Calculations on Ba3SrIn2 (Pmc21) with DFT-r2SCAN yield a total magnetic moment per atom of 0.00 μB/atom.
Calculations on Nb4Ir5In (P4/mmm) with DFT-r2SCAN yield a density of states at the Fermi level of 0.70 per eV per atom.
Calculations on Sc3Ru2Ga (P4/mmm) with PET-OMat-S (machine-learned potential) yield a wavenumber of the lowest-lying optical phonon at the Brillouin zone centre (negative if imaginary) of 94.25 cm⁻¹.
Calculations on TiMn4Co10Ga5 (R-3m) with DFT-r2SCAN yield a C11 of 347 GPa, a C12 of 117 GPa, a C13 of 89.4 GPa, a C33 of 379 GPa, a C44 of 84.1 GPa and a C14 of -46.6 GPa.
With DFT-r2SCAN, we obtain for monoclinic Cu2SiS3 (Cc) a static ε<sub>r</sub> of 9.7.
With DFT-r2SCAN, we obtain for Fe<sub>2</sub>Si<sub>3</sub> (P-4c2) a Fe 3d orbital occupancy per atom of 7.2, an occupied Fe 3d band centre relative to the VBM of -2.28 eV, a Si 3p orbital occupancy per atom of 2.7 and an occupied Si 3p band centre relative to the VBM of -4.79 eV.
With DFT-r2SCAN, we obtain for IrZnGe (P4/nmm) an absolute value of the nuclear quadrupole coupling constant of germanium of 51.2 MHz and a highest Ge NQR frequency of 8.54 MHz.
Calculations on Mg3Sb (Pm-3m) with DFT-r2SCAN yield a volume-normalized absorption cross section of a small nanosphere in water (400–700 nm) of 14 μm²/μm³ and a volume-normalized absorption cross section of a small nanosphere in water (700–1350 nm) of 3.2 μm²/μm³.
With r2SCAN+rVV10, we obtain for the cubic HfO<sub>2</sub> (110)/pyroxene-type BiGaO<sub>3</sub> (001) interface an ideal work of separation (W<sub>sep</sub>) of 1.82 J/m^2, a shortest film–substrate distance of 1.88 Å and a potential step due to the interface dipole of -0.84 eV.
Calculations on Mg<sub>2</sub>BiSbO<sub>6</sub> (R-3) with DFT-r2SCAN yield a lattice parameter along the a axis of 5.280 Å, a lattice parameter c of 16.35 Å, a mass per unit volume of 5.997 g/cm³ and a mean nearest-neighbour distance of 2.042 Å.
With r2SCAN + spin-orbit coupling, we obtain for holes in Cd2ZnSe2S (Cmc21) a peak τ-scaled power factor σS²/τ at 300 K of 5.7 ×10¹⁰ W/(m K² s), a peak τ-scaled power factor σS²/τ at 600 K of 20 ×10¹⁰ W/(m K² s) and a peak τ-scaled power factor σS²/τ at 900 K of 35 ×10¹⁰ W/(m K² s).
With r2SCAN+rVV10, we obtain for amorphous Pb<sub>0.4</sub>Bi<sub>0.35</sub>Ga<sub>0.25</sub>O<sub>x</sub> (remark: a learned potential made the glass) a high-frequency dielectric constant ε<sub>∞</sub> of 4.84 and a static relative permittivity of 21.7.
Calculations on ScMg<sub>12</sub> (I4/mmm) with DFT-r2SCAN yield an electron count per formula unit in the interstitial region of 9.57.
With r2SCAN+U, we obtain for MgNiCoF<sub>6</sub> (P-31c) an average Bader volume per Mg atom of 4.4 Å³, an average Bader volume per Ni atom of 9.0 Å³, an average Bader volume per Co atom of 9.1 Å³ and an average Bader volume per F atom of 12.7 Å³.
Calculations on the cubic GaAs (111)B/cubic AlAs (111)A heterointerface, fit 3 with r2SCAN+rVV10 with HSE06 band edges (remark: not checked against measurements) yield a ΔE<sub>v</sub> (GaAs relative to AlAs) of 0.68 eV. In the lab, the interface of GaAs with AlAs shows a valence band offset of 0.42 eV (in size).
With DFT-r2SCAN, we obtain for YScNi<sub>2</sub>B<sub>2</sub>C<sub>2</sub> (P4mm) a ħω_p of 3.28 eV, an rms electron group velocity at E<sub>F</sub> of 5.11 ×10⁵ m/s, a figure of merit ρ<sub>0λ</sub> of 24.7 ×10⁻¹⁶ Ω m², a lowest free-carrier plasma energy of 3.16 eV, a Drude plasma energy (maximum over directions) of 3.50 eV and a ρλ product along the best axis of 21.3 ×10⁻¹⁶ Ω m².
Calculations on CrMnFe<sub>14</sub> (Cmmm) with DFT-r2SCAN yield a Cr 3d orbital occupancy per atom of 5.0, a band center ε_3d − E<sub>F</sub> of occupied Cr states of -3.21 eV, a Mn 3d orbital occupancy per atom of 5.8, a band center ε_3d − E<sub>F</sub> of occupied Mn states of -1.99 eV, a Fe 3d orbital occupancy per atom of 6.8 and a band center ε_3d − E<sub>F</sub> of occupied Fe states of -2.41 eV.
Calculations on a Be substitutional on B in Rb<sub>2</sub>SbB<sub>3</sub>O<sub>8</sub> (P2<sub>1</sub>/c) (4e site (0.1, 0.17, 0.71)) with r2SCAN with HSE06 band edges yield a zero-phonon energy for electron capture at a centre of charge 0 of 4.02 eV, a reorganization energy for electron capture by the q = 0 defect of 1.52 eV, an average phonon energy ⟨ħω⟩ for electron trapping at a defect of charge 0 of 87 meV, a lower bound on the HR factor for electron capture at charge 0 of 17.5, a classical NMP barrier (e⁻ capture, initial charge state 0) of 1.03 eV and a photoluminescence peak energy for radiative recombination of a conduction-band electron with the defect in charge state 0 of 2.50 eV.
With DD-RSH-CAM, we obtain for Nb on Ti's site in Sr2Ti3O8 (C2/m) (site 4h at 0 0.27 0.5) (remark: further charges may be stable) a (+/0) defect level above the top of the valence band of 4.45 eV.
With DFT (LDA), we obtain for La<sub>2</sub>Ag<sub>4</sub>ZnIn<sub>3</sub> (Amm2) a calculated VBM–CBM gap of 0.00 eV.
Calculations on conduction-band electrons in Ba<sub>8</sub>Bi<sub>4</sub>O<sub>17</sub> (P1) with HSE06 + spin-orbit coupling yield a 300 K Seebeck coefficient when doped to 1e+18 carriers per cubic centimeter of -494 μV/K, a 300 K Seebeck coefficient when doped to 1e+19 carriers per cubic centimeter of -296 μV/K, a 300 K Seebeck coefficient when doped to 1e+20 carriers per cubic centimeter of -118 μV/K and a 300 K Seebeck coefficient when doped to 1e+21 carriers per cubic centimeter of -13 μV/K.
Calculations on LiGdW2O8 (P2/c) with r2SCAN shifted to the HSE06 gap yield a b-axis refractive index at 589 nm of 2.09, a 589 nm index of refraction with vibration direction approximately normal to (100) of 2.11 and a refractive index n for 589 nm light polarised at 9° to the c axis of 2.20.
Calculations on TiMnFeAl (F-43m) with DFT-r2SCAN yield a total magnetic moment per atom of 1.02 μB/atom.
Calculations on conduction-band electrons in Ba<sub>2</sub>SrHf<sub>2</sub>O<sub>7</sub> (I4/mmm) with r2SCAN + spin-orbit coupling yield a 300 K Seebeck coefficient when doped to 1e+18 carriers per cubic centimeter of -574 μV/K, a 300 K Seebeck coefficient when doped to 1e+19 carriers per cubic centimeter of -380 μV/K, a 300 K Seebeck coefficient when doped to 1e+20 carriers per cubic centimeter of -205 μV/K and a 300 K Seebeck coefficient when doped to 1e+21 carriers per cubic centimeter of -49 μV/K.